First-principles data

At the r2SCAN level, TiCuZn6 in #38 shows a quadrupole coupling size (Cu) of 7.09 MHz and a highest NQR line (Cu) of 3.57 MHz.

According to r2SCAN, Cs3TlTe2O8 in #164 has a nearest neighbours (Te–O) of 1.81 Å, a nearest neighbours (Tl–O) of 2.76 Å and a nearest neighbours (Cs–O) of 2.84 Å.

At the r2SCAN level, MnV2Se4 in #12 (for T = 600 K) shows a frequency below which heat is carried in 100 nm grains (50%) of 72 cm-1 and a frequency below which heat is carried in 100 nm grains (90%) of 135 cm-1.

At the r2SCAN level, SrNi2Si2N in I4/mmm shows a colour CIELAB (L*) of 66, a colour CIELAB (a*) of -1, a colour CIELAB (b*) of 5 and a colour CIELAB (C*) of 5.